{"compound": "P2Te2O9", "space_group": "Cc, no. 9", "system": "electron trapped by its own lattice distortion", "method": "r²SCAN", "self-trapping energy [eV]": 1.18, "energy level below the conduction band minimum [eV]": 3.00, "lattice distortion energy [eV]": 1.82, "hopping activation energy E_a [eV]": 0.61}
{"compound": "BaYCuTe3", "space_group": "Cmcm, no. 63", "system": "hole trapped by its own lattice distortion", "method": "r2SCAN+rVV10", "remark": "no self-trapped carrier was found", "self-trapping energy [eV]": 0.00}
{"compound": "Na3AgO2", "space_group": "Ibam, no. 72", "system": "hole trapped by its own lattice distortion", "method": "r²SCAN", "remark": "no self-trapped carrier was found", "self-trapping energy [eV]": 0.00}
{"compound": "SrAgAsO4", "space_group": "Cmcm, no. 63", "system": "hole trapped by its own lattice distortion", "method": "r²SCAN", "self-trapping energy [eV]": 0.76, "level energy relative to the VBM (E − E_VBM) [eV]": 2.05, "lattice distortion energy [eV]": 1.29, "hopping activation energy E_a [eV]": 0.43}
{"compound": "CdSbP", "space_group": "C2, no. 5", "system": "hole trapped by its own lattice distortion", "method": "r2SCAN+rVV10", "remark": "no self-trapped carrier was found", "self-trapping energy [eV]": 0.00}
{"compound": "SrMg3SiN4", "space_group": "I41/a, no. 88", "system": "hole trapped by its own lattice distortion", "method": "r²SCAN", "self-trapping energy [eV]": 0.16, "level energy relative to the VBM (E − E_VBM) [eV]": 0.71, "lattice distortion energy [eV]": 0.55}
{"compound": "CuInGeSe4", "space_group": "I-4, no. 82", "system": "hole trapped by its own lattice distortion", "method": "r2SCAN+rVV10", "remark": "no self-trapped carrier was found", "self-trapping energy [eV]": 0.00}
{"compound": "W2MoSe2S4", "space_group": "P-6m2, no. 187", "system": "electron trapped by its own lattice distortion", "method": "r2SCAN+rVV10", "remark": "no self-trapped carrier was found", "self-trapping energy [eV]": 0.00}